DFT results

HfZr<sub>2</sub>CN<sub>2</sub> (P-3m1, No. 164) by PBEsol => cell volume 71.96 Å³, number of formula units Z 1